{"compound": "Ir3Cr", "space_group": "#221", "method": "r2SCAN", "formation energy [eV/atom]": -0.25}
{"compound": "GeSiAs2", "space_group": "#8", "system": "carriers: holes", "method": "HSE06 with spin-orbit coupling where it matters, at 300 K", "density-of-states mass of the holes in HSE06 [mₑ]": 1.66}
{"compound": "GaMgNd", "space_group": "#189", "method": "r2SCAN", "reflectance (450 nm) [%]": 52, "reflectance (550 nm) [%]": 61, "reflectance (633 nm) [%]": 60, "reflectance (650 nm) [%]": 60}
{"compound": "Zn7Pd4La3", "space_group": "#12", "method": "r2SCAN", "states at the Fermi level [per eV per atom]": 0.52}
{"compound": "AlY4Se2S", "space_group": "#10", "method": "r2SCAN", "unscreened plasma energy of free electrons [eV]": 3.48, "least unscreened plasma energy over polarisations [eV]": 3.15, "lowest plasmon [eV]": 14.23, "plasmonic quality −ε1/ε2 at 633 nm": 0.02, "sunlight absorbed by an opaque piece [%]": 54, "daylight through a 10 nm film [%]": 47}
{"compound": "Ga2Y5Sb2", "space_group": "#64", "method": "r²SCAN+rVV10", "states at the Fermi level per eV per atom of its element (Y 4d)": 0.54, "states at the Fermi level per eV per atom of its element (Ga 4s)": 0.005, "states at the Fermi level per eV per atom of its element (Ga 4p)": 0.067, "states at the Fermi level per eV per atom of its element (Sb 5s)": 0.004, "states at the Fermi level per eV per atom of its element (Sb 5p)": 0.027}
{"compound": "RuNi4Y2Ge3", "space_group": "#115", "system": "Ru-99 Mossbauer data", "method": "r2SCAN", "isomer shift against Ru metal (Ru) [mm/s]": -0.13, "quadrupole coupling (Ru) [mm/s]": -0.34, "field gradient Vzz (Ru) [×10²¹ V/m²]": -4.35, "field gradient's asymmetry (Ru)": 0.00}
{"compound": "CaY4Sb5", "space_group": "Immm", "method": "r²SCAN+rVV10", "wavelength (dip in reflectance) [nm]": 490, "reflectance (dip in reflectance) [%]": 30}
{"compound": "LaTlOSe", "space_group": "#12", "method": "r²SCAN+rVV10", "mean Bader charge (Tl) [e]": 0.45, "mean Bader charge (La) [e]": 2.02, "mean Bader charge (O) [e]": -1.34, "mean Bader charge (Se) [e]": -1.13}
{"compound": "ZnxNi1−xCr2O4 (x = 0.75)", "space_group": "#227", "system": "random mixed crystal", "method": "r²SCAN+U", "formation energy [eV/atom]": -2.20}
{"compound": "Ti2V2SiGe", "space_group": "I4mm", "method": "r2SCAN", "density of states within about 0.2 eV of the Fermi level [states/eV per atom]": 0.512}
{"compound": "PdHf7O16", "space_group": "C2/c", "method": "r2SCAN", "formation energy [eV/atom]": -3.33}